According to r2SCAN+rVV10, CoRuWTe6 in P2_1 has a unit cell volume of 1734 Å³ and a number of atoms in the cell of 72.
At the GGA-PBEsol level, HfFe2Al in Pm-3m shows a unit cell volume of 210.7 Å³ and a number of formula units Z of 4.
At the r²SCAN level, Ti4Mn4Si7 in I4/mmm shows a unit cell volume of 800.4 Å³, a number of atoms in the cell of 60 and a volume per atom of 13.34 Å³.
According to r²SCAN, NbV2Pd9 in P4/mmm has a unit cell volume (Z = 1) of 179.0 Å³.